Computed values

| Crystal | Symmetry | Case | Theory | Result |
|---|---|---|---|---|
| Tl2BiSbTe4 | P2/m | (001) surface | HSE06, as a correction to r2SCAN+rVV10 | surface IP_HSE06 3.80 eV; surface HSE06 electron affinity 3.34 eV |
| rock-salt strontium sulfide(100) surface | - | - | HSE06, as a correction to r2SCAN+rVV10 | surface IP_HSE06 5.19 eV; surface hybrid-functional (HSE06) electron affinity at the most stable facet 1.84 eV |
| Cs$_2$LiVO$_4$(100) surface | Cmc2$_1$, #36 | - | HSE06, as a correction to r2SCAN+rVV10 | surface IP_HSE06 6.77 eV; surface HSE06 electron affinity 1.14 eV |